First-principles data

crystal	symmetry	theory	result
wurtzite-stannite Cu2MgSiSe4	-	r²SCANh	unit cell volume (16 atoms) 351.4 Å³; volume per atom 21.96 Å³
bismuth(III) telluride (Bi2Te3)	C2/m, No. 12	r²SCAN+D3(BJ)	unit-cell volume 350.0 Å³; number of formula units Z 2
Ba2FeTeO6	I4/mmm, No. 139	r²SCAN+U	unit cell volume (20 atoms) 275.6 Å³
Cs4BiTaH12	P-3m1	DFT-PBE	cell volume V (18 atoms) 363.5 Å³; volume per atom 20.20 Å³
Hf3TiN4	Cm, No. 8	DFT-PBE	volume of the conventional unit cell 180.6 Å³; number of formula units Z 2; volume per atom 11.29 Å³
Y2ZnAlC	P4/mmm	DFT-HSE06	volume of the unit cell (Z = 1) 96.92 Å³
LaRhSi	P4/nmm, No. 129	DFT-r2SCAN	cell volume V 132.4 Å³; number of atoms in the cell 6
BaHgO2	P63/mcm, No. 193	DFT-HSE06	unit-cell volume 524.4 Å³; number of formula units Z 6
HfTaCSn	P3m1, No. 156	DFT-PBEsol	unit cell volume (8 atoms) 152.3 Å³
In2PAs	P-4m2, No. 115	PET-MAD-S 1.6 (machine-learned potential)	unit cell volume 108.2 Å³; number of atoms in the cell 4; volume per atom 27.04 Å³
body-centered cubic aluminium	-	DFT-PBEsol	unit cell volume 33.19 Å³; number of atoms in the cell 2
Ag2AlGaS2Te2	C2, No. 5	PET-MAD-S 1.6 (machine-learned potential)	conventional cell volume 410.3 Å³; number of formula units Z 2
CaLiBi	P63/mmc	r²SCAN+SOC	volume of the unit cell 156.4 Å³; number of formula units Z 2
In5As2Sb3	R3m, No. 160	DFT-PBEsol	unit-cell volume (hexagonal axes) 962.0 Å³; number of formula units Z 3
Y6CP2S3	C2/m	DFT-r2SCAN	conventional cell volume (Z = 2) 506.7 Å³
MgZnTe2	P-4m2, No. 115	DFT-PBEsol	unit-cell volume 122.5 Å³; number of formula units Z 1
aluminium selenide (Al2Se3)	Cc, No. 9	HSEsol	volume of the conventional unit cell 1471 Å³; number of formula units Z 12; volume per atom 24.52 Å³
SrSn4As5	R-3m, No. 166	DFT-r2SCAN	unit cell volume (hexagonal axes) 747.9 Å³; number of atoms in the cell 30; volume per atom 24.93 Å³
AlB2-type ytterbium diboride	-	DFT-r2SCAN	unit cell volume 34.68 Å³; number of atoms in the cell 3
Pb3Si2C3	Pm, No. 6	DFT-PBEsol	unit cell volume (Z = 1) 167.5 Å³
SnSiGe2	Cm	DFT-PBE	unit-cell volume 409.9 Å³; number of formula units Z 4
Sc5Ga3N8	C222, No. 21	DFT-r2SCAN	cell volume V 345.3 Å³; number of formula units Z 2
ThTcRuP2	I-4m2	DFT-r2SCAN	volume of the unit cell 168.6 Å³; number of atoms in the cell 10
As2OSe2	P4/nmm, No. 129	DFT (LDA)	unit-cell volume 180.1 Å³; number of formula units Z 2